DFT results

Compound; Space group; Theory; Result
NaAg4; P21/m; r2SCAN meta-GGA; volume of the conventional unit cell (10 atoms) 213.6 Å³
CdAg4K2F16; P422; HSE06 hybrid DFT; "volume of the conventional unit cell 373.8 Å³; number of formula units Z 1; volume per atom 16.25 Å³"
Co11TiZr; Imm2; r2SCAN meta-GGA; "volume of the conventional unit cell 314.1 Å³; number of atoms in the cell 26"
Co2LaAs2; Fmmm; DFT (PBEsol); "volume of the conventional unit cell 331.8 Å³; number of atoms in the cell 20"
Laves phase Bi2Cs; Fd-3m; r2SCAN meta-GGA; volume of the conventional unit cell (24 atoms) 937.0 Å³
Heusler GaHfPd2; -; DFT (PBE); volume of the conventional unit cell (16 atoms) 266.1 Å³
VKBrCl5; Imm2; DFT-LDA; "volume of the conventional unit cell 404.5 Å³; number of formula units Z 2"
cubic K2SnCl6; Fm-3m; DFT (PBE); volume of the conventional unit cell (36 atoms) 1072 Å³
TiSi5C6; P3m1; GFN1-xTB (tight binding); "volume of the conventional unit cell 135.4 Å³; number of atoms in the cell 12"
TaTe4; P4/mcc; DFT-LDA; "volume of the conventional unit cell (Z = 2) 277.5 Å³; volume per atom 27.75 Å³"
akimotoite (magnesium metasilicate); -; r2SCAN+U; "volume of the conventional unit cell (hexagonal axes, Z = 6) 262.8 Å³; volume per atom 8.760 Å³"
1T-iridium ditelluride; -; PBE+D3(BJ); volume of the conventional unit cell (3 atoms) 71.06 Å³
RuFe6Ge; P4/mmm; PET-OMat-S (machine-learned potential); "volume of the conventional unit cell 96.12 Å³; number of atoms in the cell 8"
InGaP2; C2/m; r2SCAN meta-GGA; "volume of the conventional unit cell 149.8 Å³; number of formula units Z 2; volume per atom 18.72 Å³"
Ni3Sb; Pm-3m; WC; "volume of the conventional unit cell 50.12 Å³; number of formula units Z 1; volume per atom 12.53 Å³"
HfMoGe2; Immm; WC; "volume of the conventional unit cell 135.5 Å³; number of formula units Z 2; volume per atom 16.94 Å³"